Formula & Space group & Functional & Result \\
\hline
tetragonal Ce$_2$SbO$_2$ & No. 139 & r²SCAN & field gradient Vzz (Sb) -15.8 ×10²¹ V/m²; field gradient's asymmetry (Sb) 0.90; quadrupole coupling size (Sb) 207 MHz; highest NQR line (Sb) 55.6 MHz; field gradient Vzz (O) 0.45 ×10²¹ V/m²; field gradient's asymmetry (O) 0.48 \\
La3CuN & Pnma & r²SCAN & field gradient Vzz (Cu) 1.67 ×10²¹ V/m²; field gradient's asymmetry (Cu) 0.22; quadrupole coupling size (Cu) 8.89 MHz; highest NQR line (Cu) 4.48 MHz; field gradient Vzz (N) -0.85 ×10²¹ V/m²; field gradient's asymmetry (N) 0.82 \\
monoclinic YSbBr$_6$ & No. 5 & r2SCAN+rVV10 & field gradient Vzz (Y) 0.83 ×10²¹ V/m²; field gradient's asymmetry (Y) 0.22; field gradient Vzz (Sb) -0.38 ×10²¹ V/m²; field gradient's asymmetry (Sb) 0.35; quadrupole coupling size (Sb) 5.00 MHz; highest NQR line (Sb) 1.47 MHz \\
rhombohedral AgIn$_2$SbO$_6$ & No. 146 & r²SCAN & field gradient Vzz (Ag) 13.2 ×10²¹ V/m²; field gradient's asymmetry (Ag) 0.00; field gradient Vzz (Sb) 1.65 ×10²¹ V/m²; field gradient's asymmetry (Sb) 0.00; quadrupole coupling size (Sb) 21.6 MHz; highest NQR line (Sb) 6.48 MHz \\
orthorhombic NbCuGaAl & No. 47 & r²SCAN & field gradient Vzz (Nb) -1.80 ×10²¹ V/m²; field gradient's asymmetry (Nb) 0.69; quadrupole coupling size (Nb) 13.9 MHz; highest NQR line (Nb) 2.22 MHz; field gradient Vzz (Cu) 4.64 ×10²¹ V/m²; field gradient's asymmetry (Cu) 0.27 \\
ScMgPt2Al2 & P-3m1 & r²SCAN & field gradient Vzz (Sc) -1.38 ×10²¹ V/m²; field gradient's asymmetry (Sc) 0.00; quadrupole coupling size (Sc) 7.36 MHz; highest NQR line (Sc) 1.58 MHz; field gradient Vzz (Mg) -0.48 ×10²¹ V/m²; field gradient's asymmetry (Mg) 0.00 \\
orthorhombic La$_2$NiSn$_3$ & No. 25 & r²SCAN & field gradient Vzz (Ni) -2.84 ×10²¹ V/m²; field gradient's asymmetry (Ni) 0.18; quadrupole coupling size (Ni) 11.1 MHz; highest NQR line (Ni) 5.60 MHz \\
orthorhombic Ti$_2$GeSi & No. 38 & r²SCAN & field gradient Vzz (Ge) -4.02 ×10²¹ V/m²; field gradient's asymmetry (Ge) 0.26; quadrupole coupling size (Ge) 19.0 MHz; highest NQR line (Ge) 3.15 MHz; field gradient Vzz (Si) -1.71 ×10²¹ V/m²; field gradient's asymmetry (Si) 0.29 \\
Zr3PdAu2Al3 & P-62m & r²SCAN & field gradient Vzz (Zr) -6.95 ×10²¹ V/m²; field gradient's asymmetry (Zr) 0.85; quadrupole coupling size (Zr) 29.6 MHz; highest NQR line (Zr) 8.01 MHz; field gradient Vzz (Pd) -4.24 ×10²¹ V/m²; field gradient's asymmetry (Pd) 0.00 \\
orthorhombic NiSO$_4$ & No. 62 & r2SCAN+U & field gradient Vzz (Ni) 6.55 ×10²¹ V/m²; field gradient's asymmetry (Ni) 0.72; quadrupole coupling size (Ni) 25.7 MHz; highest NQR line (Ni) 13.9 MHz; field gradient Vzz (S) 1.17 ×10²¹ V/m²; field gradient's asymmetry (S) 0.22 \\
trigonal KLiRuBr$_6$ & No. 149 & r2SCAN+rVV10 & field gradient Vzz (K) -0.96 ×10²¹ V/m²; field gradient's asymmetry (K) 0.16; quadrupole coupling size (K) 1.39 MHz; highest NQR line (K) 0.699 MHz; field gradient Vzz (Li) 0.02 ×10²¹ V/m²; field gradient's asymmetry (Li) 0.30 \\
MnP-type PtGe & No. 62 & r²SCAN & field gradient Vzz (Ge) -7.51 ×10²¹ V/m²; field gradient's asymmetry (Ge) 0.96; quadrupole coupling size (Ge) 35.6 MHz; highest NQR line (Ge) 5.47 MHz \\
tetragonal BaMg$_2$RhGa & No. 123 & r²SCAN & field gradient Vzz (Ba) -0.43 ×10²¹ V/m²; field gradient's asymmetry (Ba) 0.00; quadrupole coupling size (Ba) 2.47 MHz; highest NQR line (Ba) 1.23 MHz; field gradient Vzz (Mg) -3.91 ×10²¹ V/m²; field gradient's asymmetry (Mg) 0.29 \\
C9H8MnO8 & P-1 & r2SCAN+rVV10 & field gradient Vzz (Mn) -2.17 ×10²¹ V/m²; field gradient's asymmetry (Mn) 0.56; quadrupole coupling size (Mn) 17.3 MHz; highest NQR line (Mn) 4.93 MHz \\
KCdAsBr6 & P312 & r2SCAN+rVV10 & field gradient Vzz (As) 0.071 ×10²¹ V/m²; field gradient's asymmetry (As) 0.00; quadrupole coupling size (As) 0.532 MHz; highest NQR line (As) 0.266 MHz; field gradient Vzz (Br) 25.0 ×10²¹ V/m²; field gradient's asymmetry (Br) 0.91 \\
tetragonal LiMgVF$_6$ & No. 102 & r2SCAN+U & field gradient Vzz (Li) -0.054 ×10²¹ V/m²; field gradient's asymmetry (Li) 0.54; quadrupole coupling size (Li) 0.052 MHz; highest NQR line (Li) 0.027 MHz; field gradient Vzz (Mg) 0.69 ×10²¹ V/m²; field gradient's asymmetry (Mg) 0.18 \\
tetragonal Mg$_3$Ag$_4$Ga & No. 139 & r²SCAN & field gradient Vzz (Ag) -1.17 ×10²¹ V/m²; field gradient's asymmetry (Ag) 0.84; field gradient Vzz (Ga) 1.23 ×10²¹ V/m²; field gradient's asymmetry (Ga) 0.00; quadrupole coupling size (Ga) 5.08 MHz; highest NQR line (Ga) 2.54 MHz \\
CaFe2B6 & Immm & r²SCAN & field gradient Vzz (Ca) 0.97 ×10²¹ V/m²; field gradient's asymmetry (Ca) 0.56; quadrupole coupling size (Ca) 0.953 MHz; highest NQR line (Ca) 0.197 MHz; field gradient Vzz (Fe) -5.47 ×10²¹ V/m²; field gradient's asymmetry (Fe) 0.71 \\
FeOTe & Pmma & r2SCAN+rVV10 & field gradient Vzz (Fe) 1.55 ×10²¹ V/m²; field gradient's asymmetry (Fe) 0.91; field gradient Vzz (O) -4.79 ×10²¹ V/m²; field gradient's asymmetry (O) 0.01; quadrupole coupling size (O) 2.97 MHz; highest NQR line (O) 0.890 MHz \\
hexagonal BaSrGa$_2$Si$_2$ & No. 194 & r²SCAN & field gradient Vzz (Ba) -2.73 ×10²¹ V/m²; field gradient's asymmetry (Ba) 0.00; quadrupole coupling size (Ba) 15.6 MHz; highest NQR line (Ba) 7.79 MHz; field gradient Vzz (Sr) 1.41 ×10²¹ V/m²; field gradient's asymmetry (Sr) 0.00 \\
TaV2Sb & Ama2 & r²SCAN & field gradient Vzz (Ta) 4.10 ×10²¹ V/m²; field gradient's asymmetry (Ta) 0.13; quadrupole coupling size (Ta) 314 MHz; highest NQR line (Ta) 67.2 MHz; field gradient Vzz (Sb) 2.63 ×10²¹ V/m²; field gradient's asymmetry (Sb) 0.30 \\
ZrPd2In2 & Pmmn & r²SCAN & field gradient Vzz (Zr) -6.41 ×10²¹ V/m²; field gradient's asymmetry (Zr) 0.55; quadrupole coupling size (Zr) 27.3 MHz; highest NQR line (Zr) 7.77 MHz \\
Ag2CuPSe4 & I-4 & r²SCAN & field gradient Vzz (Cu) -1.27 ×10²¹ V/m²; field gradient's asymmetry (Cu) 0.00; quadrupole coupling size (Cu) 6.78 MHz; highest NQR line (Cu) 3.39 MHz; field gradient Vzz (P) 0.108 ×10²¹ V/m²; field gradient's asymmetry (P) 0.00 \\
tetragonal Ba$_2$ScHO$_3$ & No. 129 & r²SCAN & field gradient Vzz (Sc) 4.52 ×10²¹ V/m²; field gradient's asymmetry (Sc) 0.00; quadrupole coupling size (Sc) 24.1 MHz; highest NQR line (Sc) 5.16 MHz; field gradient Vzz (H) 0.049 ×10²¹ V/m²; field gradient's asymmetry (H) 0.00 \\